r2SCAN+D3 gives V3LiO8 (No. 11) a maximum Gamma-point phonon wavenumber with the LO-TO correction of 1069 cm-1.